DFT results

N$_{\mathrm{S}}$ in Sc$_{2}$TeS$_{2}$ (Immm) (in the growth that favours it most) was studied in r²SCAN+rVV10 with HSE06 band edges (remark: further charges may be stable), where its formation energy at the VBM for charge state +1 equals 1.50 eV and its formation energy at the VBM for charge state -1 equals 1.62 eV. Zr$_{\mathrm{Y}}$ (6-fold site) in Y$_{8}$CP$_{3}$Se$_{3}$ (R$\bar{3}$m) (1 in 16) was studied in r²SCAN+SOC, where its density of states N(E) averaged over approximately E$_{F}$ ± 0.4 eV equals 0.458 states/eV per atom. Pt$_{5}$Ge$_{2}$ (C2/c) was studied in r2SCAN, where its real dielectric function ε$_{1}$(633 nm) equals -4.8 and its absorptive part ε$_{2}$ of the complex permittivity for 633 nm light equals 25. Within r²SCAN+rVV10 with HSE06 band edges, Zr$_{\mathrm{Y}}$ in YSbS$_{3}$ (P2$_{1}$/m) (in the growth that favours it most) is found to have a formation energy with the Fermi level at midgap of 0.59 eV. C$_{5}$H$_{9}$Cl$_{5}$MoNO$_{2}$ (P2$_{1}$) was studied in r²SCAN+rVV10, where its splitting between the top valence band and the next same-spin band equals 0.00 eV and its energy separation between the spin-up and spin-down valence-band maxima equals 1.33 eV. Within PBEsol, CaRu$_{2}$Ga$_{3}$ (P6/mmm) is found to have a lowest ω$_{opt}$(Γ) (< 0 if imaginary) of 90.40 cm^-1, a basal-plane resistivity due to electron-phonon scattering at 300 K of 89.50 uOhm cm, a phonon-limited resistivity along the c axis at 300 K of 23.32 uOhm cm, an electron-phonon coupling parameter of 0.433 and a 300 K electron mean free path of 4.713 nm. Li2SrGeSe4 (I-42m) (at 0.5 GPa) was studied in LDA, where its calculated direct gap E$_{g}$,dir equals 0.999 eV. Within PBEsol, InWN$_{3}$ (Pmc2$_{1}$) is found to have a median optical transition energy of 3.648 eV. Within r²SCAN+U+rVV10, LiTl$_{2}$MnBr$_{6}$ (P2$_{1}$/c) is found to have a net magnetic moment μ of 0.40 Bohr magnetons per atom. Within HSE06 with spin–orbit coupling, free carriers (electrons) in Ba$_{2}$MgSbAs (Cmc2$_{1}$) is found to have a maximum power factor divided by relaxation time at 300 K of 5.0 ×10¹⁰ W/(m K² s), a maximum power factor divided by relaxation time at 600 K of 15 ×10¹⁰ W/(m K² s) and a maximum power factor divided by relaxation time at 900 K of 27 ×10¹⁰ W/(m K² s). Ni4Pd5 (Immm) was studied in r²SCAN+rVV10, where its density equals 10.82 g/cc, its ΔE vs. competing phases equals 33 meV/atom, its E$_{coh}$ equals 4.64 eV per atom and its DOS(E$_{F}$) equals 0.96 per eV per atom. Within SevenNet-0 (machine-learned potential), TiNi4Al5 (P4/mmm) is found to have a VRH shear modulus G of 36.79 GPa, an isotropic Young's modulus in the Voigt–Reuss–Hill (VRH) scheme of 102.8 GPa, an elastic constant C$_{11}$ of 189.9 GPa, an elastic constant C$_{12}$ of 157.2 GPa, an elastic constant C$_{13}$ of 153.2 GPa and an elastic constant C$_{33}$ of 188.0 GPa. Within r2SCAN, the (110) surface plane of V$_{4}$WRu (P4/mmm) (8.4 Å film) is found to have a work function φ of 4.76 eV. Within r2SCAN, a random alloy of TiAl0.25Ga0.75 (P4/mmm) is found to have an E$_{mix}$ of -1.0 meV/atom, an interaction parameter of mixing Ω$_{mix}$ of -0.011 eV per shared site, a total spin moment per atom of 0.00 Bohr magnetons per atom, a density of 5.70 g/cc and a relative volume of mixing ΔV$_{mix}$/V$_{Vegard}$ of -0.1 %. Within r²SCAN shifted to the HSE06 gap, LiCm(CO$_{3}$)$_{2}$ (C2/c) is found to have a photon energy at which the direct absorption coefficient reaches 1 μm⁻¹ of 6.80 eV, a calculated onset–gap separation (E$_{onset}$ − E$_{gap}$) of 0.59 eV, a photon energy at which the direct absorption coefficient reaches 10 μm⁻¹ of 7.14 eV, an α$_{dir}$(589 nm) of 0.00 per μm and a theoretical maximum power conversion efficiency of a 0.5 μm thick solar cell from direct absorption of 0.0 %. Within HSE06, O$_{\mathrm{i}}$ in Zn$_{2}$MoO$_{4}$(TeO$_{3}$) (P2$_{1}$) is found to have a (2+/0) thermodynamic transition level above the valence band edge of 1.17 eV, a (2+/0) thermodynamic transition level below the conduction band edge of 3.63 eV, a (0/2−) thermodynamic transition level above the valence band edge of 2.84 eV and a (0/2−) thermodynamic transition level below the conduction band edge of 1.96 eV. Pt$_{6}$CuGa (Fm$\bar{3}$m) was studied in PBEsol with spin–orbit coupling, where its superconducting pairing gap equals 0.31 meV, its spread in the pairing gap Δ equals 39 %, its λ$_{L}$ equals 61 nm, its coherence length ξ equals 120 nm, its γ (with electron-phonon mass enhancement) equals 35 mJ/(K² mol of formula units) and its sum of the spin-up and spin-down DOS at the Fermi energy equals 1.14 per eV per atom. Within r2SCAN, Sr$_{2}$Sn$_{3}$O$_{8}$ (C2/m) is found to have a bulk modulus of 114 GPa. Within r2SCAN, CoRhIrPt (P4mm) is found to have a free-carrier plasma frequency of 5.51 eV, a v$_{F}$,rms of 3.96 ×10⁵ m/s, a ρλ of 7.03 ×10⁻¹⁶ Ω m², a smallest intraband plasma frequency of 2.95 eV, a plasma frequency along the direction where it is highest of 6.41 eV and a resistivity–mean free path product along the best axis of 5.23 ×10⁻¹⁶ Ω m². Within r2SCAN, Li3In(BO3)2 (P21/c) is found to have an elastic shear modulus of 47.7 GPa, a Young's modulus of 121 GPa, a Poisson's coefficient ν of 0.27, a density of 3.60 g/cc, a bulk modulus of 83.9 GPa and a universal elastic anisotropy (A$_{U}$) of 0.56. Na$_{2}$TiO$_{2}$S (C2/c) was studied in r2SCAN, where its number of electrons in occupied 3d states per Ti atom equals 2.1, its barycentre of the filled part of the Ti 3d band referenced to the valence band edge E$_{v}$ equals -3.03 eV, its number of electrons in occupied 2p states per O atom equals 5.0, its barycentre of the filled part of the O 2p band referenced to the valence band edge E$_{v}$ equals -2.64 eV, its number of electrons in occupied 3p states per S atom equals 5.1 and its barycentre of the filled part of the S 3p band referenced to the valence band edge E$_{v}$ equals -1.15 eV. Within r2SCAN, the tellurium 3d core state in Rb$_{2}$Hg$_{3}$Te$_{4}$ (Pbcn) (reference: NiTe2, in space group 164) is found to have a core-level binding energy referenced to the VBM of 571.78 eV, a chemical shift of the core level of -0.84 eV, a ΔBE (initial-state contribution) of -1.60 eV and a BE shift due to core-hole screening of 0.76 eV. Within r2SCAN, the (201) surface of Lu12Sb3PO28 (C2/m) is found to have a surface energy σ of 1.12 J/m2. La$_{4}$RhGe (P2$_{1}$/m) was studied in r2SCAN, where its E$_{coh}$ equals 4.80 eV per atom and its density equals 6.58 g/cc.